Simulation summary

With DFT (r2SCAN), we obtain for β-BaHfP2O8 (-0.75% isotropic strain within the (0001) plane) a lowest optical phonon at the zone centre (negative if imaginary) of -91.78 cm⁻¹, a mean electronic relative permittivity of 2.854, a long-wavelength refractive index (mean over directions) of 1.689 and a birefringence (extraordinary less ordinary index) of 0.009.
Calculations on the (010) surface of Sc4GaN5 (Immm) (6.7 Å film) with SCAN+rVV10 (remark: doubtful: it includes the strain energy of another functional's geometry) yield a surface energy of 1.43 J/m².
Calculations on SrCa2Se3 (Immm) with r2SCAN+rVV10 yield an elastic constant (C11) of 95.0 GPa, an elastic constant (C12) of 17.6 GPa, an elastic constant (C13) of 40.8 GPa, an elastic constant (C22) of 117 GPa, an elastic constant (C23) of 17.6 GPa and an elastic constant (C33) of 95.5 GPa.
Calculations on NiSc7Br12 (R-3) with r2SCAN+rVV10 yield a hole mass (in the ab plane) of 5.7 m_e and a hole mass (along c) of 7.5 m_e.
With r2SCAN+rVV10 shifted to the HSE06 gap, we obtain for CH8GaN (C2/c) a refractive index at long wavelengths of 1.62, an electronic permittivity of 2.62, a refractive index at 589 nm of 1.64, a birefringence at long wavelengths of 0.052, a birefringence at 589 nm of 0.057 and a Abbe number of 40.
Calculations on TaVMo2Mn2Ge2 (P-4m2) (superlattice with 1/1 periodicity) with DFT (PBEsol) yield a calculated band gap of 0.00 eV.
With r2SCAN+D3(BJ), we obtain for ZnSc2SnN4 (I-4) a lowest optical phonon at the zone centre (negative if imaginary) of 156.9 cm⁻¹, a mean electronic relative permittivity of 6.177, a long-wavelength refractive index (mean over directions) of 2.485 and a birefringence (extraordinary less ordinary index) of 0.003.
Calculations on the CoNiS4 homobilayer with r2SCAN+rVV10 yield a normal stiffness of 239 GPa/nm, a shear stiffness of 50.5 GPa/nm and a gap between the layers' outermost nuclei of 2.22 Å.
With r2SCAN+rVV10, we obtain for Y2Sc2Tl2O (I4/mmm) a magnetic moment of 0.00 μB per atom.
Calculations on Fe3Cr2Sb(PO4)6 (P1) with r2SCAN+U yield a field gradient Vzz (Sb) of -4.25 ×10²¹ V/m², a field gradient's asymmetry (Sb) of 0.39, a quadrupole coupling size (Sb) of 55.9 MHz and a highest NQR line (Sb) of 16.3 MHz.
With DFT (r2SCAN), we obtain for MnSc2O (R3m) a lowest optical phonon at the zone centre (negative if imaginary) of 122.8 cm⁻¹.
With hybrid DFT (HSE06), we obtain for a nearest-neighbor Zn_{Ga}–Va_{Ga} pair in zincblende GaAs (F-43m) (remark: Zn_Ga–v_Ga can rearrange into a lower defect) a transition level above valence band (-2/-3) of 0.72 eV, a transition level below conduction band (-2/-3) of 0.63 eV, a transition level above valence band (-3/-4) of 1.19 eV and a transition level below conduction band (-3/-4) of 0.16 eV.
Calculations on InAlGa2TeSe3 (Cm) (+1.6% isotropic strain within the (100) plane) with r2SCAN+D3(BJ) yield a longest distance from In to its first shell of neighbours of 2.771 Å and a strain normal to the (100) plane of -1.111 %.
Calculations on Ti3MoNi2 (P4/mmm) with DFT (r2SCAN) yield a density of states within about 0.2 eV of the Fermi level of 1.074 states/eV per atom.
With r2SCAN+U, we obtain for Bi2NiTiO6 (P21/c) a hole mass (at 16° from the normal to the ab plane) of 1.6 m_e, a hole mass (along b) of 2.1 m_e and a hole mass (at 16° from a) of 2.8 m_e.
Calculations on Sr5Zn (C2/m) with DFT (r2SCAN) yield a nearest neighbours (Sr–Zn) of 3.31 Å and a nearest neighbours (Sr–Sr) of 3.89 Å.
Calculations on PdGeO4 (C2/m) with r2SCAN+SOC yield a undoped conductivity over relaxation time (best conducting, 900 K) of 0.00040 ×10¹⁸ per Ω m s, a undoped conductivity over relaxation time (second, 900 K) of 0.00015 ×10¹⁸ per Ω m s and a undoped conductivity over relaxation time (third, 900 K) of 4.1e-05 ×10¹⁸ per Ω m s.
With DFT (PBEsol), we obtain for Ti2TaAu (Ama2) a volume of 16.4 Å³ per atom.
With HSE06+D3, we obtain for CaMgAsCl (R-3m) (at 3 GPa) a volume of 22.6 Å³ per atom.
With DFT (r2SCAN), we obtain for BiGeSbO6 (P312) a bulk modulus of 159 GPa.
Calculations on Mg5FeO6 (C2/m) with r2SCAN+U yield a log moment slope with log volume of 0.00 and a hydrostatic bulk modulus of 169 GPa.
With PET-OMAD-S (machine-learned potential), we obtain for AlCdPt2In2 (P-4m2) a lowest optical phonon at the zone centre (negative if imaginary) of 67.55 cm⁻¹.
Calculations on Al2Cu (I4/mmm) with DFT (r2SCAN) yield a density of 4.589 g/cm³, a mean distance to the nearest neighbour of 2.605 Å, a lattice constant a of 2.764 Å, a lattice constant c of 11.13 Å and a shortest distance from Cu to another atom of 2.605 Å. When it is measured, a = 4.05, c = 5.8 Å (θ' (tetragonal), semicoherent precipitate in Al-Cu alloy). When Al2Cu (khatyrkite, I4/mcm) is measured, the density is 4.42 g/cm³ (calculated from X-ray cell, natural crystal with minor Zn).
Calculations on FeIr2Zn (C2/m) with DFT (r2SCAN) yield a states at Fermi level with spin-orbit coupling of 0.58 per eV per atom and a cohesive energy with spin-orbit coupling of 4.87 eV/atom.
Calculations on HfZr3N (Pmn21) with DFT (r2SCAN) yield an elastic constant (C11) of 247 GPa, an elastic constant (C12) of 77.2 GPa, an elastic constant (C13) of 84.7 GPa, an elastic constant (C22) of 220 GPa, an elastic constant (C23) of 58.8 GPa and an elastic constant (C33) of 229 GPa.
Calculations on KCu4S3 (P4/mmm) with MS-PBEl yield a density of states within about 0.2 eV of the Fermi level of 0.497 states/eV per atom.
Calculations on La2AuSb (P4/mmm) with DFT (PBEsol) yield an elastic constant C13 of 53.37 GPa, an elastic constant C33 of 108.8 GPa, an elastic constant C44 of 26.74 GPa, a Drude plasma energy (mean over directions) of 3.497 eV, a Drude plasma energy (in the basal plane) of 3.510 eV and a Drude plasma energy (along c) of 3.472 eV.
Calculations on Zr3AsTe3 (P21/m) with r2SCAN+rVV10 yield a mean Bader charge (Zr) of 1.62 e, a mean Bader charge (As) of -1.86 e and a mean Bader charge (Te) of -1.00 e.
With r2SCAN+rVV10, we obtain for Al2Te2IBr (Cm) a mean Bader basin volume (Al) of 7.6 Å³, a mean Bader basin volume (Te) of 51.2 Å³, a mean Bader basin volume (I) of 51.2 Å³ and a mean Bader basin volume (Br) of 43.9 Å³.
With r2SCAN+rVV10 with HSE06 band edges, we obtain for F-43m BN(110) on F-43m AlP(110) a valence offset (film less substrate) of -1.57 eV and a conduction offset (film less substrate) of 1.95 eV.
With DFT (r2SCAN), we obtain for Nb2RuB2 (P4/mnc) a formation energy of -0.69 eV per atom.
Calculations on TlGa2F9 (P321) with r2SCAN+SOC yield a valence spin splitting of 0.00 meV, a valence spin splitting coefficient α of 0.06 eV Å and a conduction spin splitting of 0.00 meV.